Calculated properties

Mn-Co-Sn compound MnCo2Sn (space group Fm-3m) by DFT (r2SCAN) -> unit cell volume (Z = 4) 210.8 Å³, volume per atom 13.18 Å³
Hf-Cu-In compound HfCuIn (space group P-62m) by r2SCAN-L -> unit cell volume (Z = 3) 163.7 Å³
manganese nickel oxide (MnNiO2) (space group P2/m) by rigid-ion Morse (force field) -> unit cell volume (Z = 1) 40.18 Å³
tin telluride (Sn4Te3) (space group R-3m) by rev-vdW-DF2 -> unit cell volume (hexagonal axes) 655.4 Å³, number of formula units Z 3
La2AuCuSe4 (space group Pma2) by SevenNet-0 (machine-learned potential) -> unit cell volume 405.2 Å³, number of atoms in the cell 16
chalcopyrite ZnGeP2 by PET-OMat-S (machine-learned potential) -> unit cell volume (16 atoms) 327.7 Å³
molybdenum gold carbide (Mo2AuC) (space group P63/mmc) by DFT-LDA -> unit cell volume (Z = 2) 107.8 Å³, volume per atom 13.48 Å³
Sr4Zn2SbAsBi2 (space group Cm) by DFT (r2SCAN) -> unit cell volume (20 atoms) 649.6 Å³, volume per atom 32.48 Å³
wurtzite BP (space group P63mc) by PET-OMat-S (machine-learned potential) -> unit cell volume 47.09 Å³, number of formula units Z 2
PbRe2O6 (space group R-3m) by PET-MAD-S 1.6 (machine-learned potential) -> unit cell volume (hexagonal axes, Z = 9) 1045 Å³
Sb (space group Fm-3m) by LAK -> unit cell volume (4 atoms) 116.9 Å³, volume per atom 29.23 Å³
Na3Fe(CO3)(PO4) (space group P21/m) by r2SCAN+U -> unit cell volume (Z = 2) 302.6 Å³
Ta-Ni-In compound TaNi2In (space group Fm-3m) by DFT (r2SCAN) -> unit cell volume 229.7 Å³, number of atoms in the cell 16
Gd2O3 (space group C2/m) by DFT (r2SCAN) -> unit cell volume 718.0 Å³, number of formula units Z 10
Pb8S3Se5 (space group P2/m) by DFT (PBEsol) -> unit cell volume 436.7 Å³, number of formula units Z 1, volume per atom 27.29 Å³
CsSnI2Cl (space group Pnma) by r2SCAN+rVV10 -> unit cell volume 804.2 Å³, number of atoms in the cell 20, volume per atom 40.21 Å³
W3VS2Se6 (space group Pm) by PBE+D3(BJ) -> unit cell volume (12 atoms) 228.8 Å³
YScO4 (space group Cm) by SevenNet-0 (machine-learned potential) -> unit cell volume (Z = 2) 144.8 Å³, volume per atom 12.07 Å³
MgZnGaBr7 (space group Cc) by hybrid DFT (HSE06) -> unit cell volume (Z = 4) 1376 Å³
LaAsTe (space group P4/nmm) by MACE-MPA-0 (machine-learned potential) -> unit cell volume 172.8 Å³, number of atoms in the cell 6
LiNiF3 (space group R-3) by r2SCAN+U -> unit cell volume (hexagonal axes) 305.4 Å³, number of atoms in the cell 30
NiCu2GeP4 (space group Pmn21) by r2SCAN+rVV10 -> unit cell volume 244.0 Å³, number of formula units Z 2
HfSn2 (space group Cmcm) by DFT (PBEsol) -> unit cell volume (Z = 4) 265.5 Å³
AgPdMoCl6 (space group P21212) by r2SCAN+U+rVV10 -> unit cell volume 402.3 Å³, number of atoms in the cell 18
BeZnSi2As4 (space group I-4) by DFT (r2SCAN) -> unit cell volume (Z = 2) 322.8 Å³
tin telluride (SnTe2) (space group P-3m1) by optPBE-vdW -> unit cell volume 97.79 Å³, number of atoms in the cell 3
zinc-blende BeS by DFT (r2SCAN) -> unit cell volume 115.4 Å³, number of atoms in the cell 8, volume per atom 14.43 Å³
barium lead oxide (BaPbO3) (space group R3m) by DFT (PBEsol) -> unit cell volume (hexagonal axes, 15 atoms) 236.0 Å³, volume per atom 15.73 Å³
scandium hafnium nitride (ScHfN2) (space group P4/mmm) by DFT (r2SCAN) -> unit cell volume 45.66 Å³, number of formula units Z 1
calcium lead fluoride (CaPbF6) (space group Fm-3m) by DFT (r2SCAN) -> unit cell volume (Z = 4) 641.0 Å³
Rb3RhF6 (space group R-3) by DFT-LDA -> unit cell volume (hexagonal axes) 516.6 Å³, number of formula units Z 3
manganese tin oxide (MnSn15O32) (space group Fmmm) by B3LYP -> unit cell volume (Z = 4) 2337 Å³